| Compound | Symmetry | Functional | Result |
|---|---|---|---|
| Ni5Sc4Y | P4/mmm | MACE-MPA-0 (machine-learned potential) | unit-cell volume 166.8 Å³; number of formula units Z 1 |
| RbLiTiF6 | P312 | GGA-PBEsol | unit cell volume (Z = 1) 142.5 Å³ |
| BaSrIrTaO6 | F-43m | r²SCAN | cell volume V 522.0 Å³; number of formula units Z 4 |
| PtRu | Pmma | r²SCAN+rVV10 | conventional cell volume (Z = 2) 57.43 Å³ |
| wurtzite beryllium selenide | P63mc | r²SCAN | unit cell volume 68.88 Å³; number of formula units Z 2; volume per atom 17.22 Å³ |
| Al3Rh2Ru2Ti2 | I4/mmm | r²SCAN | cell volume V 253.4 Å³; number of formula units Z 2; volume per atom 14.08 Å³ |
| FeSi-type cobalt monosilicide | - | r²SCAN | unit cell volume 84.16 Å³; number of atoms in the cell 8 |
| RuSrSe3 | Imma | MACE-MPA-0 (machine-learned potential) | conventional cell volume 460.6 Å³; number of atoms in the cell 20 |
| tetragonal magnesium difluoride | - | GGA-PBEsol | volume of the conventional unit cell 65.36 Å³; number of atoms in the cell 6 |
| GaYN2 | P-4m2 | GGA-PBEsol | volume of the conventional unit cell 57.82 Å³; number of formula units Z 1 |
| HgPtO2 | R-3m | optB86b-vdW | cell volume V (hexagonal axes) 196.0 Å³; number of formula units Z 3 |
| wurtzite cadmium(II) telluride | P63mc | Stillinger-Weber (force field) | conventional cell volume (Z = 2) 135.9 Å³; volume per atom 33.99 Å³ |
| MgCu3O4 | P3m1 | GGA-PBEsol | unit cell volume (8 atoms) 90.56 Å³; volume per atom 11.32 Å³ |
| barium manganese trioxide | R3m | GGA-PBEsol | volume of the unit cell (hexagonal axes) 562.6 Å³; number of formula units Z 9; volume per atom 12.50 Å³ |
| BaH4I2O10·2H2O | C2/c | r²SCAN | cell volume V (92 atoms) 961.4 Å³; volume per atom 10.45 Å³ |
| AuCuTi2 | Pmma | r²SCAN | conventional cell volume 124.7 Å³; number of atoms in the cell 8 |
| zirconium(IV) selenide | R-3m | r²SCAN+D3(BJ) | unit cell volume (hexagonal axes) 236.1 Å³; number of formula units Z 3; volume per atom 26.23 Å³ |
| Zn2IrMg | P4/mmm | HISS | volume of the unit cell 57.93 Å³; number of formula units Z 1 |
| C2H5CdN3O5S | P-1 | r²SCAN+rVV10 | unit cell volume 374.0 Å³; number of formula units Z 2 |
| Sr4SiSe2 | Amm2 | r²SCAN | unit cell volume (140 atoms) 4563 Å³ |
| Ga3Ni12Nb | P4/mmm | r²SCAN | conventional cell volume 180.8 Å³; number of atoms in the cell 16 |
| Zn4NaAsTe3 | P63mc | r²SCAN | unit cell volume 461.3 Å³; number of atoms in the cell 18; volume per atom 25.63 Å³ |
| RuW3NbC5 | P3m1 | GGA-PBEsol | unit-cell volume 103.5 Å³; number of atoms in the cell 10 |
| Ta2ScTbO8 | C2 | GGA-PBEsol | unit-cell volume (24 atoms) 276.7 Å³ |